DFT results

Task: estimate the HSE06+D3 result for monoclinic Zn2CdSe3 (No. 11).
Answer: volume of the conventional unit cell (12 atoms) 283.6 Å³

Q: What does DFT (r2SCAN) give for Li8Be4SnGe3 (P-43m)?
A: The cell volume is 205.4 Å³ and the number of atoms in the cell is 16.

Q: What does r2SCAN+U+rVV10 give for monoclinic CoOF3 (No. 12)?
A: The unit-cell volume (20 atoms) is 233.6 Å³ and the volume per atom is 11.68 Å³.

Task: estimate the DFT (r2SCAN) result for Nd2ZnO4 (P42/ncm).
Answer: cell volume 379.1 Å³, number of formula units Z 4 and volume per atom 13.54 Å³

Task: estimate the DFT (r2SCAN) result for orthorhombic Y2Sr3P4 (No. 26).
Answer: unit-cell volume 1953 Å³ and number of atoms in the cell 72

Task: estimate the r2SCAN+D4 result for triclinic P4O7 (No. 2).
Answer: unit-cell volume (Z = 2) 312.4 Å³ and volume per atom 14.20 Å³

Task: estimate the r2SCAN+rVV10 result for monoclinic C11H18O4 (No. 4).
Answer: cell volume 532.6 Å³ and number of formula units Z 2

Task: estimate the DFT (r2SCAN) result for orthorhombic GaNi2La (No. 51).
Answer: unit-cell volume 141.5 Å³, number of atoms in the cell 8 and volume per atom 17.69 Å³

Q: What does HISS give for tetragonal Al4Co5Ge (No. 123) (remark: doubtful)?
A: The cell volume is 115.3 Å³ and the number of atoms in the cell is 10.

Task: estimate the DFT (LDA) result for rhombohedral Ti2Si3C3Sn2 (No. 160).
Answer: cell volume V (hexagonal axes, 30 atoms) 450.7 Å³

Q: What does DFT (r2SCAN) give for tetragonal Zn3RuTi4 (No. 123)?
A: The cell volume (8 atoms) is 120.2 Å³ and the volume per atom is 15.02 Å³.

Task: estimate the DFT (r2SCAN) result for orthorhombic ZnSiN2 (No. 26).
Answer: unit cell volume 82.00 Å³ and number of atoms in the cell 8